Computed values

Task: estimate the r2SCAN result for monoclinic Ba2 O5 Y2 in #12.
Answer: unit cell volume (18 atoms) 312.7 Å³

Q: What does rev-vdW-DF2 give for Th3P4-type Nd3Te4?
A: The unit cell volume (28 atoms) is 851.8 Å³.

Q: What does r2SCAN+rVV10 give for pyrite-type iridium diselenide?
A: The unit cell volume is 219.4 Å³ and the number of formula units Z is 4.

Q: What does MACE-MPA-0 (machine-learned potential) give for tetragonal Eu1 I1 In2 O4 in #123?
A: The unit cell volume (Z = 1) is 142.1 Å³ and the volume per atom is 17.76 Å³.

Task: estimate the r2SCAN+rVV10 result for hexagonal zirconium trifluoride in #193.
Answer: unit cell volume 114.4 Å³ and number of atoms in the cell 8

Q: What does PBEsol give for rhombohedral Bi1 F6 Zn1 in #148?
A: The unit cell volume (hexagonal axes) is 406.1 Å³ and the number of formula units Z is 3.

Task: estimate the PBE+D3(BJ) result for InTe in R3m.
Answer: unit cell volume (hexagonal axes) 417.0 Å³, number of atoms in the cell 12 and volume per atom 34.75 Å³

Task: estimate the r2SCAN+rVV10 result for Rb3NbTe2Se2 in Pnma.
Answer: unit cell volume (Z = 4) 1224 Å³ and volume per atom 38.24 Å³

Q: What does r2SCAN give for trigonal Ba3 Nb2 O9 Zr1 in #164?
A: The unit cell volume (15 atoms) is 212.0 Å³.

Task: estimate the PET-OMat-S+D3(BJ) (machine-learned potential) result for triclinic C6H10Cl4N4Sn in #2.
Answer: unit cell volume 347.6 Å³ and number of formula units Z 1

Task: estimate the MACE-MPA-0 (machine-learned potential) result for tetragonal Au1 Ca1 Cu2 Y2 in #107.
Answer: unit cell volume 543.0 Å³ and number of atoms in the cell 24

Q: What does r2SCAN give for hexagonal tricalcium silicate in #186?
A: The unit cell volume is 244.8 Å³ and the number of formula units Z is 2.

Q: What does r2SCAN give for orthorhombic Ca3 Sn3 Zn2 in #63?
A: The unit cell volume (32 atoms) is 814.7 Å³ and the volume per atom is 25.46 Å³.

Q: What does r2SCAN+U give for CaNi3O6 in P6322?
A: The unit cell volume is 233.0 Å³ and the number of atoms in the cell is 20.

Task: estimate the PBEsol result for Ag2Sb2TeSe3 in I4/mmm.
Answer: unit cell volume (16 atoms) 379.7 Å³ and volume per atom 23.73 Å³

Task: estimate the SCAN+rVV10 result for trigonal C4 Ge1 Hf2 Ti1 in #156.
Answer: unit cell volume (8 atoms) 112.7 Å³

Task: estimate the PET-MAD-S 1.6 (machine-learned potential) result for tetragonal Ga6 Ta1 Y1 in #107 (remark: doubtful: it relaxed to a cell whose proportions differ from the given one's by over 8%).
Answer: unit cell volume (Z = 2) 285.7 Å³

Q: What does PBEsol give for trigonal Cu3 P2 Y1 in #164?
A: The unit cell volume is 86.42 Å³ and the number of formula units Z is 1.

Task: estimate the r2SCAN result for ZrPt8Be4 in I4/mmm.
Answer: unit cell volume (26 atoms) 357.2 Å³ and volume per atom 13.74 Å³

Q: What does PBEsol give for hexagonal Mg1 N2 Ti1 in #194?
A: The unit cell volume is 77.58 Å³ and the number of formula units Z is 2.

Q: What does PBEsol give for rhombohedral Cu1 O1 S1 Y1 in #160?
A: The unit cell volume (hexagonal axes) is 188.7 Å³, the number of formula units Z is 3 and the volume per atom is 15.72 Å³.

Task: estimate the PBE result for Hg4S3Se in P3m1.
Answer: unit cell volume (8 atoms) 223.8 Å³ and volume per atom 27.98 Å³

Task: estimate the r2SCAN result for La2Os4GaCu3C2 in I4mm.
Answer: unit cell volume (24 atoms) 373.7 Å³

Task: estimate the PBE result for cubic manganese ditelluride in #205.
Answer: unit cell volume 298.6 Å³, number of formula units Z 4 and volume per atom 24.89 Å³

Task: estimate the MACE-MPA-0 (machine-learned potential) result for trigonal Pb3 S1 Se1 Te1 in #156.
Answer: unit cell volume (Z = 1) 185.3 Å³

Task: estimate the r2SCAN result for monoclinic Cd1 Hf1 K2 S4 in #10.
Answer: unit cell volume 191.0 Å³ and number of atoms in the cell 8

Task: estimate the MACE-MPA-0 (machine-learned potential) result for MoAl3 in P63/mmc.
Answer: unit cell volume (Z = 2) 117.7 Å³

Q: What does SG4 give for tetragonal ordered Ti0.5Zr0.5 in #139?
A: The unit cell volume (16 atoms) is 310.6 Å³.

Task: estimate the r2SCAN result for cubic Cu1 Mn1 Pt1 Zn1 in #216.
Answer: unit cell volume (16 atoms) 221.3 Å³

Q: What does r2SCAN give for tetragonal Be1 Pd1 S2 in #131?
A: The unit cell volume is 132.6 Å³ and the number of atoms in the cell is 8.

Q: What does PBEsol give for tetragonal Co1 Pt7 Si2 in #139?
A: The unit cell volume (Z = 2) is 297.1 Å³ and the volume per atom is 14.86 Å³.

Task: estimate the HSE06 result for monoclinic Cu2 Ga2 S1 Te3 in #5.
Answer: unit cell volume 403.7 Å³ and number of formula units Z 2